Simulation summary

r²SCAN predicts that YZnAl4 (space group Cmcm) has a colour CIELAB (L*) of 85, a colour CIELAB (a*) of 0.00, a colour CIELAB (b*) of -1 and a colour CIELAB (C*) of 1.
optB88-vdW predicts that Li2LaAlO4 (space group I-42m) (+1.6% (110) biaxial strain) has an energy relative to the unstrained cell of 2.989 meV/atom and a mean in-plane stress, positive in tension of 2.488 GPa.
r2SCAN with HSE06 band edges predicts that Fe_Sc in Sc2Se2S (space group C2/m) (at (x, y, z) = (0, 0.34, 0), Wyckoff 4g) has a unpaired electrons (charge +1) of 4, a unpaired electrons (charge 0) of 5 and a unpaired electrons (charge -1) of 4.
PET-OMAD-S (machine-learned potential) predicts that Ga6NSbP2As2 (space group Pm) has a volume of 20.4 Å³/atom.